Simulation summary

LaLuNb2S8 [I-4] | optB88-vdW | directionally averaged hole effective mass (harmonic mean): 0.942 m0